Simulation summary

I-4 Ni3P(100) on Fm-3m Au(100), fit 4
functional: r2SCAN+rVV10
separation work: 2.57 J m⁻²
closest atomic contact across the interface: 2.47 Å
work function of Ni3P minus that of Au: -0.289 eV

cubic HfC(100)/matlockite-type CaHBr(001) stack
functional: r2SCAN+rVV10
remark: this method failed a lab check: work of separation
separation work: 0.31 J m⁻²

AgV4Te8 in F-43m
functional: r2SCAN + SOC
μ₀M_spin: 0.24 T

Y2Nb2O7 pyrochlore, double counting: following, bands: r2scan, kelvin: 600
functional: r2SCAN+DMFT at 600 K
magnetic-ion character at the poorer band edge in DMFT, set to 0 if gapless or if a wide band determines the gap: 0.00 %

SiSn in P-6m2
functional: WC
volume per atom: 26.9 Å3/atom

InAl2CrSe6 in C2/c
functional: DFT-r2SCAN
average Bader volume per In atom: 16.7 Å^3
average Bader volume per Al atom: 6.3 Å^3
average Bader volume per Cr atom: 11.3 Å^3
average Bader volume per Se atom: 32.6 Å^3

CaAlAs in Cmcm
functional: DFT-r2SCAN
Im ε_inter at ħω = 3 eV: 13
Im ε_inter at ħω = 5 eV: 9.1

MgCoCuZn2As3 in Pmm2
functional: r2SCAN+rVV10
crystallographic density Dx: 5.99 g/cc
ΔE vs. competing phases: 139 meV/atom
cohesive energy of the solid: 3.14 eV per atom
electronic DOS g(EF): 0.24 per eV per atom